Compound	Space group	Method	Result
cubic ZrAg2In	F-43m, no. 216	rMS-RPBEl	volume of the unit cell 311.5 Å³; number of formula units Z 4
HfTiS6	Pm	PET-OMat-S+D3(BJ) (machine-learned potential)	cell volume V 150.1 Å³; number of formula units Z 1
tetragonal Hf4NbN4	I4/m, no. 87	r2SCAN	unit cell volume 226.1 Å³; number of atoms in the cell 18
rhombohedral AuGaTe2	R-3m, no. 166	PBE+D3	unit cell volume (hexagonal axes) 292.2 Å³; number of formula units Z 3; volume per atom 24.35 Å³